Simulation summary

Calculations on tetragonal Ba4As2Te (space group I-42d, #122) with r²SCAN+rVV10 yield a cell volume V (Z = 4) of 1026 Å³.

With r2SCAN meta-GGA, we obtain for trigonal As3GaN4 (space group P3m1, #156) a unit-cell volume (Z = 1) of 112.4 Å³.

With r²SCAN+U, we obtain for trigonal KBa2FeGe2O8 (space group P-3m1, #164) a cell volume V (Z = 1) of 209.7 Å³ and a volume per atom of 14.98 Å³.

With r2SCAN meta-GGA, we obtain for EuRuOsP2 (space group I-4m2) a unit cell volume of 175.6 Å³ and a number of atoms in the cell of 10.

With r²SCAN+U, we obtain for CaNiVO5 (space group C2/c) a cell volume V of 379.2 Å³, a number of atoms in the cell of 32 and a volume per atom of 11.85 Å³.

Calculations on orthorhombic Rb2BeF4 (space group Pnma, #62) with r2SCAN meta-GGA yield a conventional cell volume of 455.8 Å³, a number of atoms in the cell of 28 and a volume per atom of 16.28 Å³.

Calculations on rhombohedral Na2MnSnI6 (space group R3, #146) with r²SCAN+U+rVV10 yield a unit cell volume (hexagonal axes, Z = 3) of 1092 Å³.

With DFT (PBEsol), we obtain for monoclinic In2C3N6 (space group C2/m, #12) a conventional cell volume of 253.1 Å³ and a number of atoms in the cell of 22.

With optPBE-vdW, we obtain for monoclinic NbSn2PtS8 (space group P2/m, #10) a cell volume V (Z = 1) of 273.6 Å³.

Calculations on tetragonal InSn2I5 (space group I4/mcm, #140) with r²SCAN+rVV10 yield a unit cell volume of 1170 Å³, a number of formula units Z of 4 and a volume per atom of 36.56 Å³.

Calculations on monoclinic BaSrPdPtH8 (space group Cm, #8) with MACE-MPA-0 (machine-learned potential) yield a unit cell volume of 330.5 Å³ and a number of formula units Z of 2.

With DFT (PBE), we obtain for rhombohedral LiTl3SiS4 (space group R3m, #160) a unit cell volume (hexagonal axes) of 735.2 Å³, a number of formula units Z of 3 and a volume per atom of 27.23 Å³.

Calculations on trigonal Pd2AgSn2 (space group P3m1, #156) with r2SCAN meta-GGA yield a cell volume (5 atoms) of 97.38 Å³.

Calculations on Mg2Y6GaSi3 (space group I4mm) with r2SCAN meta-GGA yield a cell volume V (24 atoms) of 568.8 Å³ and a volume per atom of 23.70 Å³.

With r2SCAN meta-GGA, we obtain for TaPt6Si4 (space group P-6m2) a volume of the unit cell of 166.1 Å³ and a number of atoms in the cell of 11.

Calculations on monoclinic HfZrCoAs (space group P21/m, #11) with r2SCAN meta-GGA yield a cell volume V (Z = 2) of 139.2 Å³.

With DFT (PBEsol), we obtain for monoclinic AlNO4 (space group P21, #4) a unit-cell volume (12 atoms) of 133.2 Å³ and a volume per atom of 11.10 Å³.

Calculations on Pb3O4 (space group P42/mbc) with HSEsol yield a conventional cell volume (28 atoms) of 508.2 Å³ and a volume per atom of 18.15 Å³.

With r²SCAN+D3(BJ), we obtain for rhombohedral Rb3Au3Sb2 (space group R-3m, #166) a volume of the unit cell (hexagonal axes) of 778.8 Å³, a number of atoms in the cell of 24 and a volume per atom of 32.45 Å³.

Calculations on α-RbN3 with PET-MAD-S 1.6 (machine-learned potential) yield a volume of the unit cell (16 atoms) of 299.8 Å³ and a volume per atom of 18.74 Å³.

Calculations on KInSn2Br6 (space group C2/c) with r²SCAN+rVV10 yield a unit-cell volume (40 atoms) of 1319 Å³.

Calculations on orthorhombic CsTlCu2I4 (space group I222, #23) with r2SCAN meta-GGA yield a unit cell volume of 673.4 Å³ and a number of atoms in the cell of 16.

Calculations on orthorhombic Hf3Pd (space group Cmcm, #63) with r2SCAN meta-GGA yield a conventional cell volume (16 atoms) of 327.4 Å³.

Calculations on monoclinic NiSiB2O6 (space group C2/c, #15) with r²SCAN+U yield a volume of the conventional unit cell (40 atoms) of 316.0 Å³.